Simulation summary

With r2SCAN, we obtain for ScAuSb2 [Cm] a convex hull distance ΔE$_{hull}$ of 98 meV/atom, an atomisation energy per atom of 3.65 eV/atom, a DOS at E$_{F}$ of 0.34 per eV per atom, a bare electronic specific heat coefficient γ of 3.24 mJ/(mol K²), a ρ of 8.76 g/cm^3 and a SOC-corrected formation energy of -0.512 eV/atom. With r2SCAN, we obtain for PdCo$_{2}$Y$_{3}$ [P4/mmm] a convex hull distance ΔE$_{hull}$ of 7 meV/atom, an atomisation energy per atom of 4.70 eV/atom, a DOS at E$_{F}$ of 0.39 per eV per atom, a bare electronic specific heat coefficient γ of 5.58 mJ/(mol K²) and a ρ of 6.75 g/cm^3. Calculations on ZnCo$_{4}$Mn [C2/m] with r2SCAN yield a convex hull distance ΔE$_{hull}$ of 38 meV/atom, an atomisation energy per atom of 3.99 eV/atom, a DOS at E$_{F}$ of 0.62 per eV per atom, a bare electronic specific heat coefficient γ of 8.82 mJ/(mol K²) and a ρ of 8.40 g/cm^3. With r2SCAN, we obtain for Pd$_{2}$Sr$_{6}$N [P2$_{1}$/c] a convex hull distance ΔE$_{hull}$ of 29 meV/atom, an atomisation energy per atom of 3.15 eV/atom, a DOS at E$_{F}$ of 0.48 per eV per atom, a bare electronic specific heat coefficient γ of 10.17 mJ/(mol K²) and a ρ of 4.27 g/cm^3. With r2SCAN, we obtain for Pd$_{7}$La [Fm-3m] a convex hull distance ΔE$_{hull}$ of 23 meV/atom, an atomisation energy per atom of 4.50 eV/atom, a DOS at E$_{F}$ of 0.89 per eV per atom, a bare electronic specific heat coefficient γ of 16.80 mJ/(mol K²) and a ρ of 11.06 g/cm^3. With r2SCAN, we obtain for erbium monosilicide (ErSi) [Pnma] a convex hull distance ΔE$_{hull}$ of 0.0 meV/atom, a DOS at E$_{F}$ of 0.42 per eV per atom, a bare electronic specific heat coefficient γ of 1.98 mJ/(mol K²) and a ρ of 7.80 g/cm^3. As measured, it has a density of 7.874 g/cm³ (FeB type, X-ray). Calculations on BaSr2Pt7B2 [R-3m] with r2SCAN yield a convex hull distance ΔE$_{hull}$ of 46 meV/atom, an atomisation energy per atom of 5.61 eV/atom, a DOS at E$_{F}$ of 0.21 per eV per atom, a bare electronic specific heat coefficient γ of 6.0 mJ/(mol K²), a ρ of 13.2 g/cm^3 and a SOC-corrected formation energy of -0.757 eV/atom. Calculations on ScLa$_{5}$ [R32] with r2SCAN yield a convex hull distance ΔE$_{hull}$ of 28 meV/atom, an atomisation energy per atom of 3.92 eV/atom, a DOS at E$_{F}$ of 1.10 per eV per atom, a bare electronic specific heat coefficient γ of 15.60 mJ/(mol K²) and a ρ of 5.77 g/cm^3. With r2SCAN, we obtain for AlFeHf [Amm2] a convex hull distance ΔE$_{hull}$ of 9 meV/atom, an atomisation energy per atom of 5.26 eV/atom, a DOS at E$_{F}$ of 0.56 per eV per atom, a bare electronic specific heat coefficient γ of 3.99 mJ/(mol K²), a ρ of 9.24 g/cm^3 and a SOC-corrected formation energy of -0.395 eV/atom. With r2SCAN, we obtain for Sn$_{6}$Ta$_{6}$La [P6/mmm] a convex hull distance ΔE$_{hull}$ of 0.0 meV/atom, an atomisation energy per atom of 5.71 eV/atom, a DOS at E$_{F}$ of 0.20 per eV per atom, a bare electronic specific heat coefficient γ of 6.0 mJ/(mol K²), a ρ of 11.52 g/cm^3 and a SOC-corrected formation energy of -0.242 eV/atom. With r2SCAN, we obtain for Ti13Ge3 [Pmm2] a convex hull distance ΔE$_{hull}$ of 74 meV/atom, an atomisation energy per atom of 4.84 eV/atom, a DOS at E$_{F}$ of 0.80 per eV per atom, a bare electronic specific heat coefficient γ of 30.2 mJ/(mol K²) and a ρ of 5.32 g/cm^3. With r2SCAN, we obtain for NiCu3 [Pm-3m] a convex hull distance ΔE$_{hull}$ of 32 meV/atom, an atomisation energy per atom of 4.05 eV/atom, a DOS at E$_{F}$ of 0.47 per eV per atom, a bare electronic specific heat coefficient γ of 4.48 mJ/(mol K²) and a ρ of 9.30 g/cm^3. Calculations on Ni$_{7}$Sc$_{3}$Si$_{4}$ [C2/m] with r2SCAN yield a convex hull distance ΔE$_{hull}$ of 48 meV/atom, an atomisation energy per atom of 5.27 eV/atom, a DOS at E$_{F}$ of 0.57 per eV per atom, a bare electronic specific heat coefficient γ of 18.8 mJ/(mol K²) and a ρ of 5.93 g/cm^3. With r2SCAN+rVV10, we obtain for TiIn$_{3}$Y$_{3}$S$_{8}$ [R-3m] a convex hull distance ΔE$_{hull}$ of 99 meV/atom, an atomisation energy per atom of 4.95 eV/atom, a DOS at E$_{F}$ of 0.02 per eV per atom, a bare electronic specific heat coefficient γ of 0.8 mJ/(mol K²) and a ρ of 4.04 g/cm^3. With r2SCAN, we obtain for V2RuRh [Amm2] a convex hull distance ΔE$_{hull}$ of 22 meV/atom, an atomisation energy per atom of 5.63 eV/atom, a DOS at E$_{F}$ of 0.61 per eV per atom, a bare electronic specific heat coefficient γ of 5.76 mJ/(mol K²) and a ρ of 9.43 g/cm^3. With r2SCAN+rVV10, we obtain for germanium ditelluride (GeTe$_{2}$) [C2/c] a convex hull distance ΔE$_{hull}$ of 60 meV/atom, an atomisation energy per atom of 3.01 eV/atom, a DOS at E$_{F}$ of 0.08 per eV per atom, a bare electronic specific heat coefficient γ of 0.60 mJ/(mol K²), a ρ of 5.19 g/cm^3 and a SOC-corrected formation energy of 0.015 eV/atom.